Simulation summary

| Compound | Space group | Method | Remark | Result |
|---|---|---|---|---|
| Ruddlesden-Popper Ba3Zr2S7 | I4/mmm, No. 139 | HSE06 + SOC | - | undoped Seebeck coefficient (600 K) -789 μV/K; undoped Seebeck coefficient (900 K) -554 μV/K |
| GeB3 | Imma | r2SCAN + SOC | - | undoped Seebeck coefficient (900 K) -394 μV/K |
| HfZrTiNi2Pd2As4 | Pm, No. 6 | r2SCAN + SOC | The undoped crystal's own electrons and holes change the coefficient by 10 μV/K or more up to 10²⁰ per cm³ at 300 K, up to 10²¹ at 600 K and up to 10²¹ at 900 K, and the second set's often at heavier doping and lower temperature too. Those values, of which some even have their sign reversed, hang on the overlap, and on giving electrons and holes the same relaxation time. r2SCAN can close a real gap. HSE06 gives these bands no gap | undoped Seebeck coefficient (third, 300 K) -7 μV/K; undoped Seebeck coefficient (third, 600 K) -41 μV/K; undoped Seebeck coefficient (third, 900 K) -68 μV/K |
| Cu2ZnSnSe3S | Cm, No. 8 | r2SCAN + SOC | The undoped crystal's own electrons and holes change the coefficient by 10 μV/K or more up to 10¹⁹ per cm³ at 300 K, up to 10²⁰ at 600 K and up to 10²⁰ at 900 K, and the second set's often at heavier doping and lower temperature too. Those values, of which some even have their sign reversed, hang on the gap, and on giving electrons and holes the same relaxation time. r2SCAN usually makes a gap too narrow. HSE06 gives these bands a gap of 0.68 eV | undoped Seebeck coefficient (best conducting, 300 K) -42 μV/K; undoped Seebeck coefficient (best conducting, 600 K) -38 μV/K; undoped Seebeck coefficient (best conducting, 900 K) -44 μV/K; undoped Seebeck coefficient (second, 300 K) -109 μV/K; undoped Seebeck coefficient (second, 600 K) -87 μV/K; undoped Seebeck coefficient (second, 900 K) -89 μV/K |